First-principles data

At the r²SCAN level, Au2HgGeS4 in Pmn21 shows a unit cell volume of 377.5 Å³ and a number of atoms in the cell of 16. According to SG4, SrCaIr3Rh in R-3m has a unit cell volume (hexagonal axes) of 649.0 Å³ and a number of formula units Z of 6. According to r2SCAN+U, Zn15Ni13Co2O30(OH)2 in Cm has a conventional cell volume of 1207 Å³ and a number of formula units Z of 2. According to GGA-PBE, NbW2 in I4/mmm has a conventional cell volume (6 atoms) of 100.2 Å³. At the LDA level, Ag2CdGeTe4 in I-42m shows a unit cell volume (16 atoms) of 492.2 Å³ and a volume per atom of 30.76 Å³. At the PET-OMat-S (machine-learned potential) level, UPtP2 in P4/nmm shows a conventional cell volume (Z = 2) of 136.2 Å³ and a volume per atom of 17.02 Å³. According to PET-OMat-S+D3(BJ) (machine-learned potential), Ga3SeS2 in P-1 has a cell volume (12 atoms) of 271.1 Å³. According to PET-OMAD-S (machine-learned potential), Sr4Te3Se in Pm-3m has a conventional cell volume (8 atoms) of 275.9 Å³. According to GGA-PBE, NbCoB2 in Pnma has a unit cell volume of 153.6 Å³ and a number of formula units Z of 4. At the r²SCAN level, UNiAs2 in P4/nmm shows a cell volume V of 146.2 Å³, a number of atoms in the cell of 8 and a volume per atom of 18.28 Å³. According to PET-OMat-S (machine-learned potential), SrTi2O4 in Cmcm has a conventional cell volume of 325.7 Å³ and a number of atoms in the cell of 28. At the r2SCAN+rVV10 level, Tl4Ge8S3 in P-3m1 shows a cell volume V (15 atoms) of 388.2 Å³ and a volume per atom of 25.88 Å³. At the PET-MAD-S 1.6 (machine-learned potential) level, BaSrZr2O6 in Amm2 shows a conventional cell volume (20 atoms) of 290.8 Å³. According to r²SCAN, Sm2PtGe3 in Pmm2 has a volume of the conventional unit cell of 129.7 Å³ and a number of formula units Z of 1. At the r2SCAN+D3(BJ)-ATM level, CaGaAlSe2S2 in P21 shows a unit cell volume of 338.6 Å³, a number of formula units Z of 2 and a volume per atom of 24.18 Å³. According to r2SCAN+rVV10, SiC in P-6m2 has a cell volume (Z = 8) of 167.5 Å³. According to PET-OMAD-S (machine-learned potential), ordered In0.8Ga0.2Sb in Imm2 has a cell volume of 666.3 Å³ and a number of atoms in the cell of 20. According to rigid-ion Morse (force field), SnGe2SiO8 in Imm2 has a cell volume V of 234.5 Å³, a number of formula units Z of 2 and a volume per atom of 9.771 Å³. According to r²SCAN, TiTaAl6 in C2/m has a volume of the unit cell of 249.9 Å³, a number of atoms in the cell of 16 and a volume per atom of 15.62 Å³. At the r²SCAN level, Y6Cr2InN3 in C2/m (remark: not the ground state) shows a volume of the unit cell of 495.5 Å³, a number of formula units Z of 2 and a volume per atom of 20.64 Å³. At the r2SCAN+U+rVV10 level, BaMnTeO6 in P312 shows a volume of the conventional unit cell (Z = 1) of 130.4 Å³ and a volume per atom of 14.49 Å³. According to r2SCAN+rVV10, Ag2Mo3Te6 in C2/m has a volume of the conventional unit cell (Z = 4) of 1051 Å³. According to GGA-PBEsol, Ga4AlPSb4 in R3m has a cell volume V (hexagonal axes) of 807.6 Å³ and a number of formula units Z of 3. At the GGA-PBEsol level, SrCaPBr in P4/mmm shows a unit cell volume of 109.0 Å³, a number of atoms in the cell of 4 and a volume per atom of 27.26 Å³. According to r²SCAN, Ba2GeO3 in P213 has a volume of the unit cell (Z = 4) of 531.8 Å³. At the PET-OMAD-S (machine-learned potential) level, Ga6AlInAs7Sb in Cm shows a volume of the conventional unit cell of 770.1 Å³ and a number of formula units Z of 2. According to r²SCAN, ScMgNi in Cmcm has a unit-cell volume (12 atoms) of 222.5 Å³. According to r²SCAN, Ti8NiCu3 in P4/mmm has a cell volume V of 180.3 Å³ and a number of atoms in the cell of 12. According to r²SCAN, Sc4Bi2AsTe in Cmmm has a volume of the conventional unit cell of 401.1 Å³ and a number of formula units Z of 2. At the PBE+D3(BJ) level, HfSn2S4Se2 in Cm shows a conventional cell volume (18 atoms) of 422.2 Å³. According to HSE, MgCu2SiS2Se2 in Fmm2 has a volume of the unit cell (Z = 4) of 653.8 Å³ and a volume per atom of 20.43 Å³. At the rev-vdW-DF2 level, HgI in I4/mmm shows a volume of the conventional unit cell of 288.0 Å³, a number of atoms in the cell of 8 and a volume per atom of 36.00 Å³.